Computed values

[r²SCAN+rVV10] InGaN₂(010) [wurtzite (10-10)] on top of NaLuS₂(101̄4): ideal work of separation (W_sep) = 0.963 J/m2, smallest cross-interface atomic separation = 2.25 Å, potential step due to the interface dipole = 0.394 eV
[r²SCAN+rVV10] Pm-3m KMgF3(110) on R-3m RbLaO2(10-14): ideal work of separation (W_sep) = 0.393 J/m2, smallest cross-interface atomic separation = 2.60 Å, potential step due to the interface dipole = 1.03 eV
[r²SCAN+rVV10] HgF₂(110) on top of SiC(110) [F4̄3m]: ideal work of separation (W_sep) = 3.82 J/m2, smallest cross-interface atomic separation = 1.62 Å
[r²SCAN+rVV10] LaPt₂(100) on top of BaO(100) (remark: this method failed a lab check: work of separation): ideal work of separation (W_sep) = 1.41 J/m2